Simulation summary

PtGaO2 (space group R-3m), (0001) surface, ending in O over Ga and, on the other side, ending in Pt over O | DFT (r2SCAN) | average surface energy of the two slab faces 2.59 J m⁻² | mean direction-averaged surface stress (tensile positive) 1.7 N/m
aluminum phosphide (space group P4_2/mnm, no. 136), uniaxial strain ∥ [001]: +3% | DFT (r2SCAN) | lowest optical phonon frequency at Γ (imaginary shown as negative) 57.06 1/cm | average κ_L at room temperature 55.66 W/m·K | lattice thermal conductivity κ_⊥ (normal to c) at room temperature 45.83 W/m·K | c-axis phonon thermal conductivity κ_ph at room temperature 75.30 W/m·K | average lattice thermal conductivity of the isotopically pure crystal at room temperature 55.66 W/m·K [experimental value: unstrained AlP (F-43m): thermal conductivity = 0.9 W/(cm K) (300 K); unstrained AlP (zincblende, F-43m): thermal conductivity = 90 W/(m K) (298 K), thermal conductivity = 0.9 W/(cm K)]
InB3N4 (space group Imm2) | r²SCAN+D3(BJ) (remark: doubtful: the gap is so narrow that the bands may be inverted) | CBM effective mass 0.64 m_e
zinc metasilicate (space group Pnma, no. 62) | DFT (PBEsol) | longitudinal sound speed in the polycrystalline material 9.006 km/s | transverse wave speed c_T in a polycrystalline solid 5.102 km/s | Debye temperature derived from elastic moduli 833.6 K
Be2BPN4 (space group Pc, no. 7) | DFT (r2SCAN) | shear modulus G 236 GPa | modulus of elasticity in tension 547 GPa
Pb2GeS4 (space group P2_1/c, no. 14) | r²SCAN+rVV10 | conduction-band density-of-states effective mass 1.7 m_e | effective conduction band density of states (300 K) 5.4e+19 cm^-3 | energy difference between the first and second conduction bands 0.00 eV | hole effective mass m_h* 0.99 m_e | density-of-states mass m_d* for holes 1.1 m_e | valence-band effective DOS at room temperature 2.9e+19 cm^-3
La2Au4SnSb (space group P-3m1, no. 164) | DFT (r2SCAN) | partial DOS of La 5d states at E_F per eV and La atom 0.52 | partial DOS of La 4f states at E_F per eV and La atom 0.068 | partial DOS of Au 5d states at E_F per eV and Au atom 0.075 | partial DOS of Sn 5s states at E_F per eV and Sn atom 0.035 | partial DOS of Sn 5p states at E_F per eV and Sn atom 0.57 | partial DOS of Sb 5s states at E_F per eV and Sb atom 0.042
GaAl2(PO4)3 (space group C2, no. 5) | DFT (r2SCAN) (remark: signs depend on the cell's orientation) | Pockels coefficient r32 0.28 pm/V | Pockels coefficient r43 0.18 pm/V
SrH2SnO2BrCl (space group Cm) | DFT (PBEsol) | mean atomic volume 17.6 A^3/atom
Be3ZnS2Se2 (space group R3m, no. 160) | LAK (remark: doubtful: it includes the strain energy of another functional's geometry) | ΔE_f -0.96 eV atom⁻¹
anti-bixbyite magnesium nitride, antimony substituting for magnesium | a hydrogen-like model (on r²SCAN's band mass) (remark: a hydrogen-like estimate) | donor level below the CBM (HSE06) 0.03 eV
Ag3BiTe4 (space group I4/mmm, no. 139), in the In3BiTe4 lattice | DFT (PBEsol) | lowest optical phonon frequency at Γ (imaginary shown as negative) -37.60 1/cm
barium yttrium oxide (space group Cmcm, no. 63), temperature: 300 K | DFT (r2SCAN) | median mean free path of heat-carrying phonons 34 nm | median velocity of the phonons responsible for heat conduction 3.0 km/s | median heat-carrier lifetime 11 ps
Ge2B2O5 (space group P1, no. 1) | DFT (r2SCAN) | ΔE_f -1.92 eV atom⁻¹
BaLa2FeS5 (space group I4/mcm, no. 140) | DFT (r2SCAN) | net magnetization 0.00 μ_B/atom
Pu(IO3)4 (space group P4_2/n, no. 86), (110)-oriented surface, top layer O, then I2O2 | r²SCAN+rVV10 | outward displacement of the outermost O atoms relative to the slab centre 0.06 Å
WMoSe4 (space group P-6m2, no. 187), electrons in the conduction band | HSE06+SOC | (PF/τ)_max (300 K) 22 ×10¹⁰ W/(m K² s) | (PF/τ)_max (600 K) 59 ×10¹⁰ W/(m K² s) | (PF/τ)_max (900 K) 87 ×10¹⁰ W/(m K² s)
HfSi2O6 (space group C2/c) | DFT (r2SCAN) (remark: without LO-TO splitting) | maximum zone-center phonon frequency (no LO-TO splitting) 1114 1/cm
MgCdTe2 (space group Pmn2_1, no. 31) | DFT (r2SCAN) | average static dielectric constant 8.6 | mean polar optical phonon energy 25 meV | ⟨ħω_ph⟩ 16 meV
Co3OF5 (space group P-1, no. 2) | hybrid DFT (HSE06) | calculated band gap 2.45 eV
C4N5S3 (space group P-1, no. 2) | r²SCAN+rVV10 | distance to the convex hull 361 meV atom⁻¹ | atomisation energy per atom 5.00 eV atom⁻¹ | ρ 2.18 g/cm3
BaBi (space group P-62m) | PET-OMat-S (machine-learned potential) | lowest optical phonon frequency at Γ (imaginary shown as negative) 28.23 1/cm
α-silver antimony sulfide (space group C2/c, no. 15), S 2p XPS peak, reference: 2H-TaS2, in space group 194 | DFT (r2SCAN) | VBM-referenced binding energy (BE) 161.07 eV | core-level binding energy shift 0.26 eV | core-level binding energy shift due to initial-state effects 0.05 eV | final-state screening contribution to the chemical shift 0.21 eV
OsSbS (space group P2_1/c, no. 14) | DFT (r2SCAN) | u_rms(S) along a at 298 K 0.058 Å | rms displacement u_rms of S along [010] at T = 298 K 0.058 Å | rms vibrational amplitude of sulfur in the c direction at 298 K 0.058 Å